DFT results

We ran MACE-MPA-0+D3(BJ) (machine-learned potential) on Sr2ZrPbO6 (space group P4/mmm) and found that its unit cell volume (Z = 1) is 149.8 Å³.
When Rh$_{3}$Co$_{2}$Ru$_{2}$Ti (space group Pmm2, no. 25) is calculated with PET-OMat-S (machine-learned potential), the unit cell volume (Z = 1) is 107.7 Å³.
When MgGaAlSeS$_{2}$Te (space group P1, no. 1) is calculated with N12, the volume of the conventional unit cell is 174.3 Å³ and the number of atoms in the cell is 7.
We ran r²SCAN+D4 on ZrAu$_{2}$ (space group I4/mmm, no. 139) and found that its cell volume is 111.7 Å³, its number of atoms in the cell is 6 and its volume per atom is 18.61 Å³.